Computed values

Q: What does HSE06 + spin-orbit coupling give for C14 Al2Hf?
A: The intrinsic Seebeck coefficient at 300 K is -9 μV K⁻¹.

Q: What does HSE06 + spin-orbit coupling give for MgSnTe2 (space group R-3m)?
A: The Sa (undoped, 300 K) is -77 μV K⁻¹, the Sa (undoped, 600 K) is -92 μV K⁻¹, the Sa (undoped, 900 K) is -95 μV K⁻¹, the intrinsic c-axis thermopower at 300 K is -67 μV K⁻¹, the intrinsic c-axis thermopower at 600 K is -112 μV K⁻¹ and the intrinsic c-axis thermopower at 900 K is -137 μV K⁻¹.

Task: estimate the r2SCAN + spin-orbit coupling result for AgGeInTe4 (space group #82) (remark: The undoped crystal's own electrons and holes change the coefficient by 10 μV/K or more up to 10¹⁸ per cm³ at 900 K, and the second set's often at heavier doping and lower temperature too. Those values hang on the gap, and on giving electrons and holes the same relaxation time. r2SCAN usually makes a gap too narrow. HSE06 gives these bands a gap of 1.10 eV).
Answer: intrinsic Seebeck coefficient at 600 K 74 μV K⁻¹ and intrinsic Seebeck coefficient at 900 K 81 μV K⁻¹

Q: What does r2SCAN + spin-orbit coupling give for B4CDy2 (space group #71) (remark: The undoped crystal's own electrons and holes change the coefficient by 10 μV/K or more up to 10²¹ per cm³ at 300 K, up to 10²¹ at 600 K and up to 10²¹ at 900 K, and the second set's often at heavier doping and lower temperature too. Those values, of which some even have their sign reversed, hang on the overlap, and on giving electrons and holes the same relaxation time. r2SCAN can close a real gap)?
A: The intrinsic c-axis thermopower at 300 K is -6 μV K⁻¹, the intrinsic c-axis thermopower at 600 K is -10 μV K⁻¹ and the intrinsic c-axis thermopower at 900 K is -14 μV K⁻¹.

Task: estimate the HSE06 + spin-orbit coupling result for BaCdFP (space group #129).
Answer: intrinsic Seebeck coefficient at 900 K -367 μV K⁻¹

Task: estimate the HSE06 + spin-orbit coupling result for Ba2Sb2Zn (space group #72).
Answer: intrinsic Seebeck coefficient at 300 K 278 μV K⁻¹, intrinsic Seebeck coefficient at 600 K 131 μV K⁻¹ and intrinsic Seebeck coefficient at 900 K 68 μV K⁻¹

Q: What does r2SCAN + spin-orbit coupling give for BiSe3Te (space group #11) (remark: The undoped crystal's own electrons and holes change the coefficient by 10 μV/K or more up to 10²¹ per cm³ at 300 K, up to 10²¹ at 600 K and up to 10²¹ at 900 K, and the second set's often at heavier doping and lower temperature too. Those values, of which some even have their sign reversed, hang on the overlap, and on giving electrons and holes the same relaxation time. r2SCAN can close a real gap. HSE06 gives these bands no gap)?
A: The intrinsic Seebeck coefficient at 300 K is -1 μV K⁻¹, the intrinsic Seebeck coefficient at 600 K is -2 μV K⁻¹ and the intrinsic Seebeck coefficient at 900 K is -5 μV K⁻¹.

Task: estimate the r2SCAN + spin-orbit coupling result for Li3PrBi2 (space group P-3m1) (remark: The undoped crystal's own electrons and holes change the coefficient by 10 μV/K or more up to 10²⁰ per cm³ at 300 K, up to 10²⁰ at 600 K and up to 10²⁰ at 900 K, and the second set's often at heavier doping and lower temperature too. Those values, of which some even have their sign reversed, hang on the overlap, and on giving electrons and holes the same relaxation time. r2SCAN can close a real gap. In the DFT code and without spin-orbit coupling, HSE06 gives these bands no gap).
Answer: Sa (undoped, 300 K) -20 μV K⁻¹, Sa (undoped, 600 K) -36 μV K⁻¹, Sa (undoped, 900 K) -43 μV K⁻¹, intrinsic c-axis thermopower at 300 K 3 μV K⁻¹, intrinsic c-axis thermopower at 600 K 13 μV K⁻¹ and intrinsic c-axis thermopower at 900 K 28 μV K⁻¹

Task: estimate the HSE06 + spin-orbit coupling result for Ag2BaSeSiTe3 (space group #1).
Answer: intrinsic Seebeck coefficient at 300 K 108 μV K⁻¹, intrinsic Seebeck coefficient at 600 K 58 μV K⁻¹ and intrinsic Seebeck coefficient at 900 K 43 μV K⁻¹

Q: What does r2SCAN + spin-orbit coupling give for AlAs3Sr3 (space group #64) (remark: The undoped crystal's own electrons and holes change the coefficient by 10 μV/K or more up to 10¹⁸ per cm³ at 900 K, and the second set's often at heavier doping and lower temperature too. Those values hang on the gap, and on giving electrons and holes the same relaxation time. r2SCAN usually makes a gap too narrow. HSE06 gives these bands a gap of 1.52 eV)?
A: The Sa (undoped, 600 K) is -595 μV K⁻¹, the Sa (undoped, 900 K) is -470 μV K⁻¹, the Sb (undoped, 600 K) is -506 μV K⁻¹, the Sb (undoped, 900 K) is -385 μV K⁻¹, the intrinsic c-axis thermopower at 600 K is -334 μV K⁻¹ and the intrinsic c-axis thermopower at 900 K is -390 μV K⁻¹.

Task: estimate the HSE06 + spin-orbit coupling result for GeHfSe (space group #129).
Answer: intrinsic Seebeck coefficient at 300 K 14 μV K⁻¹, intrinsic Seebeck coefficient at 600 K 19 μV K⁻¹ and intrinsic Seebeck coefficient at 900 K 23 μV K⁻¹

Q: What does r2SCAN + spin-orbit coupling give for IrBi2 (space group P21/c) (remark: The undoped crystal's own electrons and holes change the coefficient by 10 μV/K or more up to 10²⁰ per cm³ at 300 K, up to 10²⁰ at 600 K and up to 10²¹ at 900 K, and the second set's often at heavier doping and lower temperature too. Those values, of which some even have their sign reversed, hang on the overlap, and on giving electrons and holes the same relaxation time. HSE06 gives these bands a gap of 0.07 eV)?
A: The intrinsic thermopower along the most conductive direction at 300 K is 68 μV K⁻¹, the intrinsic thermopower along the most conductive direction at 600 K is -33 μV K⁻¹, the intrinsic thermopower along the most conductive direction at 900 K is -47 μV K⁻¹, the 300 K undoped thermopower along the axis of second-highest σ is -16 μV K⁻¹, the 600 K undoped thermopower along the axis of second-highest σ is 53 μV K⁻¹ and the 900 K undoped thermopower along the axis of second-highest σ is 17 μV K⁻¹.